{"compound": "Ir3Si", "space_group": "I4/mcm", "method": "PBEsol", "unit cell volume (16 atoms) [Å³]": 217.3, "volume per atom [Å³]": 13.58}
{"compound": "AgHBrI", "space_group": "Pm", "method": "PBEsol", "volume of the conventional unit cell [Å³]": 105.9, "number of atoms in the cell": 4}